Calculated properties

Formula, Symmetry, Method, Result
ZrTiCo2Bi2, "P-4m2, no. 115", r²SCAN, unit cell volume 113.1 Å³; number of formula units Z 1; volume per atom 18.84 Å³
In2BAs3, "I4/mmm, no. 139", PET-MAD-S 1.6 (machine-learned potential), unit-cell volume (12 atoms) 243.4 Å³
YTaGe, "P4/nmm, no. 129", r²SCAN, cell volume 126.6 Å³; number of formula units Z 2
HfRhPdCu, "Pmmm, no. 47", r²SCAN, cell volume 59.41 Å³; number of atoms in the cell 4; volume per atom 14.85 Å³